{"formula": "In2Al3GaAs4P2", "sg": "Cm", "xc": "N12", "volume of the unit cell (24 atoms) [Å³]": 556.3}
{"formula": "BaCu2F8", "sg": "I-4", "xc": "r2SCAN", "cell volume (44 atoms) [Å³]": 634.0}
{"formula": "BaHg2F6", "sg": "P-6", "xc": "r2SCAN", "unit-cell volume (9 atoms) [Å³]": 127.8}
{"formula": "Ta4Si3", "sg": "Pbcm", "xc": "r2SCAN", "volume of the conventional unit cell [Å³]": 888.7, "number of atoms in the cell": 56, "volume per atom [Å³]": 15.87}
{"formula": "CaCu5-type LaNi5", "sg": "P6/mmm", "xc": "LAK", "volume of the conventional unit cell [Å³]": 89.76, "number of formula units Z": 1}
{"formula": "Ca6Pd5", "sg": "C2/m", "xc": "r2SCAN", "volume of the conventional unit cell [Å³]": 558.6, "number of atoms in the cell": 22}
{"formula": "KBrF", "sg": "I4/mmm", "xc": "HSE06", "cell volume V (12 atoms) [Å³]": 295.7}
{"formula": "CsK2VCl6", "sg": "R3", "xc": "r2SCAN+U+rVV10", "cell volume (hexagonal axes) [Å³]": 959.1, "number of formula units Z": 3}
{"formula": "lithium hexafluoroplumbate(IV) (Li2PbF6)", "sg": "P42/mnm", "xc": "HSEsol", "volume of the conventional unit cell (Z = 2) [Å³]": 209.5}
{"formula": "Sc2CrNi9", "sg": "P4/mmm", "xc": "PET-OMat-S (machine-learned potential)", "unit cell volume [Å³]": 145.0, "number of atoms in the cell": 12, "volume per atom [Å³]": 12.09}
{"formula": "ε-FeSi-type nickel monosilicide", "xc": "BEEF-vdW", "unit cell volume [Å³]": 92.42, "number of formula units Z": 4, "volume per atom [Å³]": 11.55}
{"formula": "Li2AlGaSe4", "sg": "C2", "xc": "HSE06", "unit cell volume [Å³]": 372.4, "number of formula units Z": 2, "volume per atom [Å³]": 23.28}
{"formula": "Y2MgTe4", "sg": "Fd-3m", "xc": "HSE06", "conventional cell volume [Å³]": 1964, "number of atoms in the cell": 56, "volume per atom [Å³]": 35.08}
{"formula": "MnPb", "sg": "Pm-3m", "xc": "PBEsol", "volume of the conventional unit cell [Å³]": 41.32, "number of formula units Z": 1}
{"formula": "Mg3Zn2CdSe3Te3", "sg": "Cm", "xc": "PBEsol", "unit cell volume (24 atoms) [Å³]": 676.6, "volume per atom [Å³]": 28.19}
{"formula": "argentic oxide (AgO)", "sg": "C2/m", "xc": "r2SCAN", "cell volume (Z = 4) [Å³]": 106.6, "volume per atom [Å³]": 13.33}